DFT results

Calculations on Cd3Rb2Br8 [C2/m, #12] with r2SCAN+rVV10 yield an avg. Bader charge (Rb) of 0.86 e, an avg. Bader charge (Cd) of 1.10 e and an avg. Bader charge (Br) of -0.63 e.

With DFT-r2SCAN, we obtain for Sr5Ca [Pmmn] an avg. Bader charge (Sr) of 0.26 e and an avg. Bader charge (Ca) of -1.31 e.

Calculations on Y3Ag8 [C2/m] with DFT-r2SCAN yield an avg. Bader charge (Y) of 1.69 e and an avg. Bader charge (Ag) of -0.63 e.

With DFT-r2SCAN, we obtain for CsCaScF6 [Imma] an avg. Bader charge (Cs) of 0.95 e, an avg. Bader charge (Ca) of 1.68 e, an avg. Bader charge (Sc) of 2.25 e and an avg. Bader charge (F) of -0.81 e.

With DFT-r2SCAN, we obtain for Zr13Hf3 [Amm2, #38] an avg. Bader charge (Hf) of -0.44 e and an avg. Bader charge (Zr) of 0.10 e.

With r2SCAN+rVV10, we obtain for C19H13ClN2 [P-1, #2] an avg. Bader charge (C) of 0.11 e, an avg. Bader charge (H) of 0.06 e, an avg. Bader charge (N) of -1.29 e and an avg. Bader charge (Cl) of -0.25 e.

Calculations on Ni3Fe7 [C2/m, #12] with DFT-r2SCAN yield an avg. Bader charge (Fe) of 0.16 e and an avg. Bader charge (Ni) of -0.37 e.

With DFT-r2SCAN, we obtain for CaSrOTe [P4/nmm, #129] an avg. Bader charge (Sr) of 1.47 e, an avg. Bader charge (Ca) of 1.54 e, an avg. Bader charge (O) of -1.53 e and an avg. Bader charge (Te) of -1.48 e.